Simulation summary

1. Mn2Ni3As (R-3m): r2SCAN hull distance 15 meV atom⁻¹, atomisation energy per atom 4.19 eV per atom, N(E_F) 0.33 per eV per atom, band-structure Sommerfeld coefficient γ_band 4.68 mJ/(mol K²), crystallographic density D_x 7.90 g/cm³
2. TaPd2Au (Pmmm): r2SCAN hull distance 78 meV atom⁻¹, atomisation energy per atom 5.20 eV per atom, N(E_F) 0.53 per eV per atom, band-structure Sommerfeld coefficient γ_band 4.96 mJ/(mol K²), crystallographic density D_x 15.32 g/cm³, formation energy with SOC -0.310 eV per atom
3. TiW2MoCo8 (P3m1): PBEsol+DMFT electronic heat capacity coefficient 80.47 mJ/(mol K²)
4. NbNi4P2(0 0 1) slab (P42/mnm), film 5.3 angstroms in thickness: PBEsol+DMFT electronic heat capacity coefficient 22.330 mJ/(mol K²)
5. LaMgAgIn (F-43m): r2SCAN hull distance 53 meV atom⁻¹, atomisation energy per atom 3.14 eV per atom, N(E_F) 0.41 per eV per atom, band-structure Sommerfeld coefficient γ_band 3.84 mJ/(mol K²), crystallographic density D_x 6.42 g/cm³
6. PrOs4B4 (P42/n): r2SCAN (remark: 4f levels left out) hull distance 0.0 meV atom⁻¹, N(E_F) 0.70 per eV per atom, band-structure Sommerfeld coefficient γ_band 14.76 mJ/(mol K²), crystallographic density D_x 13.58 g/cm³, formation energy with SOC -0.412 eV per atom
7. Au3In2 (Au → Zn substitution at 1 of 12 Au sites): r2SCAN relative formation volume ΔV_f/V_elements 0.545 %, formation enthalpy ΔH_f -0.219 eV/atom, reaction energy for formation from competing phases 0.013 eV/atom
8. KCdIn6 (P4/mmm): r2SCAN hull distance 0.0 meV atom⁻¹, atomisation energy per atom 2.20 eV per atom, N(E_F) 0.28 per eV per atom, band-structure Sommerfeld coefficient γ_band 5.36 mJ/(mol K²), crystallographic density D_x 5.94 g/cm³
9. YRh2Zn10 (Fmmm): r2SCAN hull distance 96 meV atom⁻¹, atomisation energy per atom 2.58 eV per atom, N(E_F) 0.43 per eV per atom, band-structure Sommerfeld coefficient γ_band 13.0 mJ/(mol K²), crystallographic density D_x 7.86 g/cm³
10. Sc2Co5ZnSi2 (P4/mbm): r2SCAN hull distance 120 meV atom⁻¹, atomisation energy per atom 4.62 eV per atom, N(E_F) 0.33 per eV per atom, band-structure Sommerfeld coefficient γ_band 7.9 mJ/(mol K²), crystallographic density D_x 6.40 g/cm³
11. La2ScSb3 (C2/m): r2SCAN+rVV10 hull distance 49 meV atom⁻¹, atomisation energy per atom 4.85 eV per atom, N(E_F) 0.12 per eV per atom, band-structure Sommerfeld coefficient γ_band 1.68 mJ/(mol K²), crystallographic density D_x 6.04 g/cm³, formation energy with SOC -1.344 eV per atom
12. K2Pu2Cl7 (Cmmm): r2SCAN+U hull distance 15 meV atom⁻¹, N(E_F) 0.74 per eV per atom, band-structure Sommerfeld coefficient γ_band 19.0 mJ/(mol K²), crystallographic density D_x 3.92 g/cm³, DOS(E_F) (with SOC) 0.80 per eV per atom
13. Ru3Co4Sn2 (P-3m1): PBEsol+DMFT (remark: not the ground state) electronic heat capacity coefficient 62.901 mJ/(mol K²)
14. Y3Pd3Ga (C2/m): r2SCAN hull distance 46 meV atom⁻¹, atomisation energy per atom 4.81 eV per atom, N(E_F) 0.66 per eV per atom, band-structure Sommerfeld coefficient γ_band 10.85 mJ/(mol K²), crystallographic density D_x 7.27 g/cm³
15. AgPd4Sn (F-43m): PBEsol+DMFT electronic heat capacity coefficient 8.412 mJ/(mol K²)
16. La3RuN (Pnma): r2SCAN hull distance 16 meV atom⁻¹, atomisation energy per atom 5.36 eV per atom, N(E_F) 0.54 per eV per atom, band-structure Sommerfeld coefficient γ_band 6.35 mJ/(mol K²), crystallographic density D_x 7.42 g/cm³
17. orthorhombic SrNbO3: PBEsol+DMFT electronic heat capacity coefficient 5.170 mJ/(mol K²)
18. KAgRu2O8 (C2/m): r2SCAN hull distance 32 meV atom⁻¹, atomisation energy per atom 4.17 eV per atom, N(E_F) 0.19 per eV per atom, band-structure Sommerfeld coefficient γ_band 5.4 mJ/(mol K²), crystallographic density D_x 4.26 g/cm³
19. Zr2VTiSi4 (Pm): PBEsol+DMFT electronic heat capacity coefficient 14.256 mJ/(mol K²)
20. NiIr (P4/nmm): r2SCAN hull distance 70 meV atom⁻¹, atomisation energy per atom 5.84 eV per atom, N(E_F) 1.13 per eV per atom, band-structure Sommerfeld coefficient γ_band 5.34 mJ/(mol K²), crystallographic density D_x 16.61 g/cm³, formation energy with SOC 0.044 eV per atom
21. Fe5B2Ga (I4/mcm): PBEsol+DMFT electronic heat capacity coefficient 90.48 mJ/(mol K²)
22. Zr5AlSi2N (C2/c): a learned potential, harmonic, at constant volume, without any electrons' part, on a structure that the potential relaxed and DFT didn't harmonic heat capacity at 298 K by a learned potential 197.1 J/(mol K)
23. Cu6Zn5Si (Cmmm): r2SCAN hull distance 35 meV atom⁻¹, atomisation energy per atom 3.02 eV per atom, N(E_F) 0.20 per eV per atom, band-structure Sommerfeld coefficient γ_band 5.6 mJ/(mol K²), crystallographic density D_x 8.24 g/cm³
24. Fe3Rh2Pt3 (Immm): r2SCAN hull distance 39 meV atom⁻¹, atomisation energy per atom 5.48 eV per atom, N(E_F) 0.65 per eV per atom, band-structure Sommerfeld coefficient γ_band 12.32 mJ/(mol K²), crystallographic density D_x 14.2 g/cm³, formation energy with SOC -0.230 eV per atom